DFT results

According to r2SCAN + SOC, MgHg2Se3 (Imm2) (remark: The undoped crystal's own electrons and holes change the coefficient by 10 μV/K or more up to 10¹⁸ per cm³ at 600 K and up to 10¹⁹ at 900 K, and the second set's often at heavier doping and lower temperature too. Those values, of which some even have their sign reversed, hang on the gap, and on giving electrons and holes the same relaxation time. r2SCAN usually makes a gap too narrow. HSE06 gives these bands a gap of 0.88 eV) has a ratio of electrical conductivity to relaxation time at 300 K without doping of 0.00017 ×10¹⁸ per Ω m s, a ratio of electrical conductivity to relaxation time at 600 K without doping of 0.043 ×10¹⁸ per Ω m s and a ratio of electrical conductivity to relaxation time at 900 K without doping of 0.34 ×10¹⁸ per Ω m s.
According to r2SCAN + SOC, LiNbO3-type PbZnO3 (remark: The undoped crystal's own electrons and holes change the coefficient by 10 μV/K or more up to 10¹⁹ per cm³ at 300 K, up to 10²⁰ at 600 K and up to 10²¹ at 900 K, and the second set's often at heavier doping and lower temperature too. Those values, of which some even have their sign reversed, hang on the gap, and on giving electrons and holes the same relaxation time. r2SCAN usually makes a gap too narrow. HSE06 gives these bands a gap of 1.19 eV) has a σaa/τ at zero doping and T = 300 K of 0.047 ×10¹⁸ per Ω m s, a σaa/τ at zero doping and T = 600 K of 1.1 ×10¹⁸ per Ω m s, a σaa/τ at zero doping and T = 900 K of 3.5 ×10¹⁸ per Ω m s, a σcc/τ at zero doping and T = 300 K of 0.045 ×10¹⁸ per Ω m s, a σcc/τ at zero doping and T = 600 K of 1.1 ×10¹⁸ per Ω m s and a σcc/τ at zero doping and T = 900 K of 3.3 ×10¹⁸ per Ω m s.
According to r2SCAN + SOC, HgGeSe (C2/m) (remark: The undoped crystal's own electrons and holes change the coefficient by 10 μV/K or more up to 10²⁰ per cm³ at 300 K, up to 10²⁰ at 600 K and up to 10²⁰ at 900 K, and the second set's often at heavier doping and lower temperature too. Those values, of which some even have their sign reversed, hang on the overlap, and on giving electrons and holes the same relaxation time. r2SCAN can close a real gap. HSE06 gives these bands no gap) has a ratio of electrical conductivity to relaxation time at 300 K without doping of 63 ×10¹⁸ per Ω m s, a ratio of electrical conductivity to relaxation time at 600 K without doping of 64 ×10¹⁸ per Ω m s and a ratio of electrical conductivity to relaxation time at 900 K without doping of 67 ×10¹⁸ per Ω m s.
At the r2SCAN + SOC level, HgSnS (Cmcm) (remark: The undoped crystal's own electrons and holes change the coefficient by 10 μV/K or more up to 10²⁰ per cm³ at 300 K, up to 10²⁰ at 600 K and up to 10²⁰ at 900 K, and the second set's often at heavier doping and lower temperature too. Those values, of which some even have their sign reversed, hang on the overlap, and on giving electrons and holes the same relaxation time. r2SCAN can close a real gap. HSE06 gives these bands no gap) shows a ratio of electrical conductivity to relaxation time at 300 K without doping of 50 ×10¹⁸ per Ω m s, a ratio of electrical conductivity to relaxation time at 600 K without doping of 54 ×10¹⁸ per Ω m s and a ratio of electrical conductivity to relaxation time at 900 K without doping of 59 ×10¹⁸ per Ω m s.